Calculated properties

r2SCAN gives HfRh3Al2 in P4/mmm a spectral width of the indefinite-permittivity range of 0.00 eV and a mean ε2 over 800–2500 nm (interband only, no Drude term) of 22.